Computed values

Crystal; Space group; System; Theory; Remark; Result; experimental value
NaV(SO4)F2; P2_1/c, #14; -; r2SCAN+U; -; "ρ 2.96 g/cc; energy relative to the most stable decomposition products 6 meV atom⁻¹"; -
ZrPdGe; Pnma, #62; -; HSE06 + spin-orbit coupling; -; "intrinsic carrier concentration at 300 K 8.9e+19 cm^-3; intrinsic carrier concentration at 600 K 1.3e+20 cm^-3; intrinsic carrier concentration at 900 K 2.2e+20 cm^-3"; -
Rb5PTe; P4/mmm, #123; -; hybrid DFT (HSE06); -; "calculated smallest direct gap 0.96 eV; calculated E_g (with SOC) 0.71 eV; calculated minimum direct band gap with spin-orbit coupling 0.96 eV"; -
SnPSe; Immm, #71; -; DFT (PBEsol); -; lowest q = 0 optical phonon frequency ν_opt (minus sign if imaginary) -83.02 cm⁻¹; -
FeSc7Br12; R-3; -; r2SCAN+rVV10; -; "formation energy relative to the convex hull 0.0 meV atom⁻¹; cohesive energy (E_coh) 4.25 eV per atom; ρ 4.22 g/cc"; -
Na3Bi2SbS6; C2/m, #12; -; DFT (r2SCAN); -; "distance between the nearest antimony and sulfur atoms 2.78 Å; distance between the nearest bismuth and sulfur atoms 2.81 Å; distance between the nearest sodium and sulfur atoms 2.90 Å"; -
BaPdZnIn2; P4/nmm, #129; -; DFT (r2SCAN); -; "average Ba Bader charge 1.26 e; average Pd Bader charge -0.98 e; average Zn Bader charge -0.27 e; average In Bader charge 0.00 e"; -
Ni5Cu2Zn2; P-1, #2; -; DFT (r2SCAN); -; magnetic moment 0.17 μB/atom; -
RuPdAl2; P4/mmm, #123; -; DFT (r2SCAN); -; "average Ru Bader charge -2.24 e; average Pd Bader charge -1.78 e; average Al Bader charge 2.01 e"; -
tetragonal ZnSiAs2(100)/orthorhombic Ca3Ti2O7(100) interface, fit 2; -; -; r2SCAN+rVV10; -; "ideal work of separation (W_sep) 0.466 J m-2; smallest cross-interface atomic separation 1.85 Å; interface dipole Δ 2.25 eV"; -
YCoAl2; Cmcm, #63; +1% uniaxial strain along [100]; PET-OMat-S (machine-learned potential); -; lowest q = 0 optical phonon frequency ν_opt (minus sign if imaginary) 113.7 cm⁻¹; -
Sn2As2Te5; P-3m1, #164; -; r2SCAN+rVV10; -; "calculated monolayer energy gap 0.28 eV; calculated E_g,dir (monolayer) 0.33 eV; calculated monolayer band gap with spin-orbit coupling 0.19 eV"; -
YAu2; I4/mmm, #139; -; B3LYP; -; "unit-cell parameter a 3.804 Å; c lattice constant 9.129 Å"; a = 3.691, c = 8.959 Å (MoSi2 type)
SrTcO3; Imma, #74; -; r2SCAN shifted to the HSE06 gap; -; "calculated onset energy in excess of the band gap E_g 0.32 eV; direct-transition absorption onset at α = 10 × 10⁴ cm⁻¹ 3.25 eV; direct-transition absorption coefficient α(589 nm) 0.00 per μm; ideal solar cell efficiency η (thickness L = 0.5 μm, direct absorption) 5.1 %"; -
Y2Br5; P21/m; -; r2SCAN+rVV10; -; "CB effective mass m_n* within the layers 1.3 m0; electron density-of-states effective mass 2.3 m0; conduction band effective density of states N_c at 300 K 8.5e+19 cm^-3; CB1–CB2 separation within the CBM spin channel 0.00 eV; effective mass of a hole (m*_h) 4.0 m0; in-plane m_h* 2.7 m0"; -
Y4CoCu3; Pmm2, #25; -; r2SCAN, for the best-conducting or the mean polarisation; above a zero of ε1 at 2.80 eV that is too damped to count; energy ħω_pl of the lowest plasma resonance (highest-conductivity or mean polarisation) 12.54 eV; -
Y2NiIr4Si3; P-4m2, #115; -; DFT (r2SCAN); -; cell volume per atom 16.4 Å³ per atom; -
Cs3ClBr2; P-3m1; -; DFT (r2SCAN); -; bulk modulus K 13 GPa; -
NiAl(110) on Pt2Si(101) (ThH2 structure); -; -; r2SCAN+rVV10; this method failed its lab check; "separation work 2.98 J m-2; work of adhesion (capped at twice the metal surface energy) 2.98 J m-2; wetting angle 61 °"; -
Co4PdPt4; I4/mmm, #139; -; DFT (r2SCAN); -; "nearest-neighbour Co–Co distance 2.36 Å; nearest-neighbour Pt–Pt distance 2.62 Å; distance between the nearest palladium and platinum atoms 2.71 Å"; -
W2MnB2; P4/mbm, #127; -; DFT (r2SCAN); -; "nearest-neighbour B–B distance 1.85 Å; distance between the nearest manganese and boron atoms 2.33 Å; distance between the nearest tungsten and boron atoms 2.33 Å"; -
cubic Nb(110)/orthorhombic ScAlO3(100) interface; -; -; r2SCAN+rVV10; -; "smallest cross-interface atomic separation 2.04 Å; interface dipole Δ 1.38 eV"; -
C16H16FN3O4; P-1, #2; -; r2SCAN + spin-orbit coupling; -; "spin splitting ΔE_VB 0.00 meV; spin-splitting parameter α of the valence band 0.00 eV Å; SOC-induced conduction-band spin splitting 0.00 meV; conduction-band spin-splitting coefficient α 0.00 eV Å"; -
(110) TaFe4Al3 surface; P4/mmm, #123; 4.1 Å film; DFT (r2SCAN); -; "average nearest-neighbor distance 2.562 Å; vertical distance between the film's topmost and bottommost nuclei 3.014 Å; minimum interatomic distance 2.497 Å"; -